Within r²SCAN+rVV10, orthorhombic KGaGeTe3 [Cmcm] is found to have a field gradient Vzz (K) of -0.27 ×10²¹ V/m², a field gradient's asymmetry (K) of 0.24, a quadrupole coupling size (K) of 0.389 MHz, a highest NQR line (K) of 0.197 MHz, a field gradient Vzz (Ga) of -4.91 ×10²¹ V/m² and a field gradient's asymmetry (Ga) of 0.42.
Within PBEsol, trigonal InGa4AlSb6 [P3m1] (-1.5% axial strain in the [11-20] direction) is found to have a lowest optical phonon at the zone centre (negative if imaginary) of 26.04 cm⁻¹.
Within r2SCAN, cubic EuPd3 [Pm-3m] is found to have a magnetic moment of 0.00 μB per atom.
Within r²SCAN+rVV10, Sb-121 Mossbauer data on monoclinic Ba2InSbAs [P21/m] is found to have an isomer shift against InSb (Sb) of 0.32 mm/s, a quadrupole coupling (Sb) of 7.60 mm/s, a field gradient Vzz (Sb) of -17.3 ×10²¹ V/m² and a field gradient's asymmetry (Sb) of 0.67.
amorphous SiBNH (atomic ratio Si:B:N:H = 31:34:19:16, 2.204 g/cm3) was studied in r²SCAN+rVV10 (remark: a learned potential made the glass), where its Young's modulus equals 133 GPa, its mean coordination equals 4.12, its mean bond length equals 1.882 Å, its formation energy equals -0.205 eV/atom and its pressure equals 0.55 GPa.
Within r²SCAN+rVV10, amorphous Si0.63Ge0.26Nb0.11Ox (remark: a learned potential made the glass) is found to have a mean Born charge (Ge) of 3.33 e, a mean Born charge (Nb) of 4.48 e, a mean Born charge (O) of -1.69 e and a mean Born charge (Si) of 3.37 e.
Within r2SCAN, triclinic MgAl2B28 [P1] is found to have a r2SCAN gap without the coupling of 0.95 eV.
Within r²SCAN+U, BaW2O6 [C2/m] is found to have a bulk modulus of 91 GPa.
monoclinic Fe5S8 [P2] was studied in r²SCAN+rVV10, where its formation energy equals -0.39 eV per atom.
tetragonal Zr2Co2Sn [P4/mbm] was studied in r2SCAN (remark: metallic, and in good metals electrons carry most of the heat), where its bulk over shear modulus equals 1.82, its longitudinal sound speed equals 5.34 km/s, its transverse sound speed equals 3.01 km/s, its mean sound speed equals 3.35 km/s, its Debye temperature equals 385 K and its minimum lattice thermal conductivity equals 0.94 W/(m K).
Within HSE06, monoclinic UPu2F8 [C2/m] is found to have a calculated band gap of 0.00 eV.
Within r²SCAN+rVV10, Nb(110) on top of Mo-terminated Mo2B(001) (remark: this method failed its lab check) is found to have a work of separation of 5.23 J/m², a work of adhesion (at most twice the metal's surface energy) of 4.96 J/m² and a contact angle of 0 degrees.
Within r2SCAN, beta-DyAl3 is found to have a mean Bader basin volume (Dy) of 17.2 Å³ and a mean Bader basin volume (Al) of 19.7 Å³.
Within r2SCAN, monoclinic Y5HfN5 [C2/m] is found to have a phonon-limited resistivity at 300 K of 31.9 μΩ cm.
Within r²SCAN+rVV10, trigonal AgScTe2 [P-3m1] is found to have a bulk modulus of 60 GPa.
Ca2Au2CoNiP4 [C222] was studied in HISS (remark: doubtful: the cell isn't fully relaxed), where its calculated band gap equals 0.00 eV.
Within r2SCAN, cubic NaEuTl2 [Fm-3m] is found to have a colour CIELAB (L*) of 87, a colour CIELAB (a*) of 0.00, a colour CIELAB (b*) of 10 and a colour CIELAB (C*) of 10.
The (11-20) face of trigonal Li3SbAs2O9 [P-3] was studied in r²SCAN+rVV10, where its surface semilocal ionisation energy equals 8.29 eV and its surface semilocal electron affinity equals 4.31 eV.
amorphous SiAlOx (Si:Al = 94:6) was studied in a learned potential, where its density equals 2.193 g/cm³, its number density equals 65.875 atoms/nm³ and its mean coordination of the cations equals 3.995.
tetragonal Ti2NiB2 [P4/mbm] was studied in r2SCAN, where its interband ε2 (0.5 eV) equals 25, its interband ε2 (0.75 eV) equals 33, its interband ε2 (1 eV) equals 38, its interband ε2 (1.25 eV) equals 28, its interband ε2 (1.5 eV) equals 19 and its interband ε2 (2 eV) equals 21.
orthorhombic La3Ir4Zn4 [Immm] was studied in r2SCAN, where its electrons per atom (filled shells, Zn 3d) equals 9.9 and its band centre from the Fermi level (filled shells, Zn 3d) equals -7.20 eV.
Within r2SCAN, cubic ZnIr2S4 [Fd-3m] (at T = 600 K) is found to have a cubic forces at classical thermal displacements percent of harmonic of 19, a four phonon percent of heat carrying phonons scattering of 11 and a tunnelling percent of conductivity of 3.
MoSeS on PbI2 was studied in r²SCAN+rVV10, where its binding energy equals 11.9 meV/Å², its spacing equals 3.53 Å and its interface dipole equals 0.0941 eV.
Y2SiP [Cmcm] was studied in r2SCAN, where its mean Bader basin volume (Y) equals 15.9 Å³, its mean Bader basin volume (Si) equals 27.1 Å³ and its mean Bader basin volume (P) equals 31.2 Å³.
Within PET-OMat-S (machine-learned potential), MnFe2Pb3 [Cmmm] (remark: without LO-TO splitting) is found to have a highest zone-center phonon of 209 cm⁻¹.
Within r2SCAN, monoclinic Li4HfRuO6 [C2] is found to have a magnetic moment of 0.00 μB per atom.
Within r2SCAN, hexagonal Ti6Si2B [P-62m] is found to have a shear modulus of 112 GPa, a Young's modulus of 271 GPa, a Poisson ratio of 0.21, a density of 4.48 g/cm³, a hydrostatic bulk modulus of 157 GPa and a universal anisotropy index of 0.16.
Within r²SCAN+rVV10 with HSE06 band edges, a N-on-P substitution in orthorhombic BaP4Te2 [Pnma] (8d site (0.07, 0.01, 0.46), growth conditions most favorable to the defect) (remark: further charges may be stable) is found to have a formation energy with Fermi level at valence band top (charge +1) of 1.66 eV, a formation energy with Fermi level at valence band top (charge 0) of 1.68 eV, a formation energy with Fermi level at valence band top (charge -1) of 3.15 eV and a formation energy with Fermi level at valence band top (charge -2) of 4.49 eV.
monoclinic Ag2NiPdO4 [P2/m] (at T = 600 K) was studied in r²SCAN+U, where its lattice thermal conductivity equals 9.5 W/(m K), its isotopically pure lattice thermal conductivity equals 9.6 W/(m K), its lattice thermal conductivity in 100 nm grains equals 6.8 W/(m K), its lattice thermal diffusivity equals 3.0 mm²/s, its isochoric heat capacity equals 3.12 MJ/(m³ K) and its heat capacity weighted anharmonic linewidth percent of frequency equals 2.4.
Within r2SCAN, monoclinic La8ZnIn2 [C2/m] is found to have an absorption of a small sphere in water (400 to 700 nm) of 15 μm²/μm³ and an absorption of a small sphere in water (700 to 1350 nm) of 4.0 μm²/μm³.
Co3MnO8 [R-3m] (at 300 K) was studied in r²SCAN+U+rVV10, where its median free path (heat carriers) equals 130 nm, its median speed (heat carriers) equals 5.0 km/s and its median lifetime (heat carriers) equals 22 ps.
Within HSE06, monoclinic Sb3O4Cl [P2/c] is found to have an electronic permittivity of 4.53, a refractive index of 2.13, a birefringence of 0.096, a reflectance below the gap of 0.130 and an electronic polarisability of 18.9 Å³ per formula unit.